Computed values

## La<sub>3</sub>Al<sub>2</sub>Ge<sub>3</sub> in #63
DFT (r2SCAN) results
energy above the convex hull: 94 meV per atom
cohesive energy (E<sub>coh</sub>): 4.57 eV/atom
theoretical density: 5.94 g/cm³

## La<sub>2</sub>C<sub>2</sub>F in #15
DFT (r2SCAN) results
reflectance at a wavelength of 450 nm: 32 %
reflectance at a wavelength of 550 nm: 45 %
reflectance at a wavelength of 633 nm: 41 %
reflectance at a wavelength of 650 nm: 40 %

## (100)-oriented SrCu<sub>2</sub>As<sub>2</sub> surface in #129, 10.6 Å thick film
DFT (LDA) results
remark: doubtful: it includes the strain energy of another functional's geometry
surface formation energy: 0.95 J/m^2

## Rb4CrNp3S8 in R-3m
r²SCAN+rVV10 results
DOS at E<sub>F</sub>: 0.16 per eV per atom

## hcp Re
HSE06+D3 results
K<sub>0</sub>: 432 GPa
expt.: bulk modulus = 370 GPa

## Ba<sub>9</sub>Nb<sub>2</sub>(N<sub>3</sub>)N<sub>9</sub> in #2
r²SCAN shifted to the HSE06 gap results
n(0): 2.41
ion-clamped dielectric constant: 5.81
real part of the complex refractive index at 589 nm: 2.67
Δn (long-wavelength limit): 0.123
optical anisotropy Δn (589 nm): 0.218
E<sub>onset</sub> (direct absorption, α = 1/μm): 2.31 eV

## Mg<sub>4</sub>Hf in #139
DFT (r2SCAN) results
formation energy per atom: 0.05 eV/atom

## FeWO<sub>4</sub> in #60
r²SCAN+U shifted to the HSE06 gap results
calculated absorption onset relative to the band gap: 0.06 eV
E<sub>onset</sub> (direct absorption, α = 10/μm): 3.47 eV
optical absorption coefficient for vertical transitions at a wavelength of 589 nm: 1.8 per μm
maximum theoretical PV efficiency for a 0.5-micrometer-thick absorber (direct absorption only): 16.1 %

## YAgSeS in #35
DFT (r2SCAN) results
K<sub>0</sub>: 65 GPa

## ordered Mg<sub>0.5</sub>Hg<sub>0.5</sub>Te in #160, temp. 300 K
r²SCAN+rVV10 results
frequency below which phonons contribute 50% of κ<sub>L</sub> in 100 nm grains: 46 cm^-1
frequency below which phonons contribute 90% of κ<sub>L</sub> in 100 nm grains: 72 cm^-1

## BaMgO<sub>2</sub> in #63, H<sub>i</sub>
hybrid DFT (HSE06) results
(-1/+1) charge transition level above the VBM: 3.58 eV
(-1/+1) charge transition level below the CBM: 1.11 eV

## K<sub>4</sub>ZnAsP in #160
DFT (PBEsol) results
average electron effective mass: 0.25 mₑ

## Cs<sub>2</sub>MgH<sub>4</sub> in #139, hole transport
r²SCAN + SOC results
maximum PF/τ at room temperature: 26 ×10¹⁰ W/(m K² s)
maximum PF/τ at 600 K: 47 ×10¹⁰ W/(m K² s)
maximum PF/τ at 900 K: 60 ×10¹⁰ W/(m K² s)

## tetradymite-type Bi<sub>2</sub>TeSe<sub>2</sub>, V<sub>Bi</sub> (q = 0)
r²SCAN+rVV10 results
change in total cell magnetization due to one vacancy: 1 μB

## InAlO<sub>3</sub> in #148
DFT (r2SCAN) results
elastic tensor component C<sub>15</sub>: 25.2 GPa

## Au<sub>4</sub>In<sub>2</sub>Bi in #15
DFT (r2SCAN) results
5d-projected electron count per Au site in the occupied bands: 9.7
normalized first moment of the occupied Au 5d projected density of states about E<sub>F</sub>: -4.66 eV
5s-projected electron count per In site in the occupied bands: 1.4
normalized first moment of the occupied In 5s projected density of states about E<sub>F</sub>: -5.29 eV
5p-projected electron count per In site in the occupied bands: 2.0
normalized first moment of the occupied In 5p projected density of states about E<sub>F</sub>: -3.86 eV

## La<sub>2</sub>AgP<sub>2</sub>O in #12, V<sub>La</sub>, Wyckoff position 4i (0.17, 0, 0.73), at the chemical potential limit that most favours the defect
r²SCAN with HSE06 band edges results
remark: further charges may be stable
defect formation energy E^f for a mid-gap Fermi level: 2.45 eV

## Be<sub>2</sub>SnSiP<sub>4</sub> in #82
HSE06 + SOC results
intrinsic a-axis thermopower at 900 K: -18 μV/K
c-axis Seebeck coefficient α<sub>c</sub> (undoped, T = 900 K): 397 μV/K

## Cu2CdSnTe4 in I-42m
HSE12s results
remark: doubtful
calculated largest gap near E<sub>F</sub>: 0.883 eV

## TiN (100)/TiSi<sub>2</sub> (021) [Cmcm] interface
r²SCAN+rVV10 results
work of separation: 1.50 J/m^2
shortest distance across the interface: 1.87 Å
Φ(TiN) − Φ(TiSi<sub>2</sub>): -2.01 eV

## a-Si–La–O–N (30.2 at.% Si, 11.8 at.% La, 18 at.% O and 40 at.% N)
r²SCAN+rVV10 results
remark: a learned potential made the glass
isochoric specific heat capacity from harmonic phonons at 100 K: 0.169 kJ/(kg K)
isochoric specific heat capacity from harmonic phonons at 150 K: 0.264 kJ/(kg K)
isochoric specific heat capacity from harmonic phonons at 200 K: 0.345 kJ/(kg K)
isochoric specific heat capacity from harmonic phonons at 250 K: 0.414 kJ/(kg K)
isochoric specific heat capacity from harmonic phonons at room temperature: 0.471 kJ/(kg K)
isochoric specific heat capacity from harmonic phonons at 400 K: 0.554 kJ/(kg K)

## Mg<sub>6</sub>Cd<sub>6</sub>PbSn<sub>11</sub>P<sub>24</sub> in #5
HSEsol results
volume per atom: 24.7 Å^3/atom

## PdCu<sub>3</sub>Al<sub>2</sub> in #70
DFT (r2SCAN) results
worst-axis resistivity scaling figure of merit ρ<sub>0</sub> × λ: 13.7 ×10⁻¹⁶ Ω m²

## Si3AsP2 in C2/m
the study of doping limits (r²SCAN+rVV10, against HSE06's band edges) results
p-type doping limit above the VBM: -0.32 eV
CBM energy minus n-type Fermi-level pinning energy: -0.37 eV
larger of the n-type and p-type doping limits: -0.32 eV

## Cu2ZnSiSeS3 in Cm, (001) surface, ending in half a plane of Cu over Se, from the bulk band edges
hybrid DFT (HSE06) results
surface ionization potential (IP): 5.11 eV

## YAgTe<sub>2</sub> in #113, Te<sub>i</sub>
r²SCAN+rVV10 with HSE06 band edges results
(-1/0) charge transition level above the VBM: 1.12 eV
(-1/0) charge transition level below the CBM: 0.32 eV
(-2/-1) charge transition level above the VBM: 1.42 eV
(-2/-1) charge transition level below the CBM: 0.02 eV

## V<sub>2</sub>Pd<sub>6</sub>Au in #12
DFT (r2SCAN) results
elastic tensor component C<sub>46</sub>: 6.4 GPa

## BaSr<sub>3</sub>Ag<sub>4</sub>Se<sub>6</sub> in #8
DFT (r2SCAN) results
volume per atom: 26.6 Å^3/atom

## NiTi<sub>6</sub>N<sub>4</sub> in #139
DFT (r2SCAN) results
maximum local magnetic moment: 0.67 μB
μ_0M_s: 0.00 T
absolute spin polarisation at the Fermi level: 0.00 %
min(E<sub>non</sub>-FM) − E<sub>FM</sub>: -40 meV per magnetic atom

## MnPtPaO6 in C2/c
hybrid DFT (HSE06) results
calculated minimum direct energy gap: 2.26 eV
bandgap calculated with spin–orbit coupling (SOC): 1.95 eV

## Rb<sub>2</sub>ScSi<sub>4</sub>O<sub>10</sub>F in #87
hybrid DFT (HSE06) results
calculated E<sub>gap</sub>: 6.61 eV

## FeCr2S4 in C2/m
DFT (r2SCAN) results
calculated E<sub>gap</sub>: 0.07 eV